Computed values

| compound | space group | case | theory | maximum long-time d-shell magnetic moment in the paramagnetic phase [μB] | maximum short-time (τ = 0) d-shell moment [μB] |
|---|---|---|---|---|---|
| Au2Ni2TeO6 | C2/m | on the lattice of Ag2Ni2TeO6 | PBEsol+DMFT | 1.854 | 1.899 |
| tungsten ruthenium germanide (WRu3Ge4) | R3 | - | PBEsol+DMFT | 0.109 | 1.481 |
| TiMnSe4 | C2/m | - | PBEsol+DMFT | 3.129 | 3.368 |
| CoPt3 | Pm-3m | Sn substituting for Pt, 1 in 24 | PBEsol+DMFT | 1.656 | 1.928 |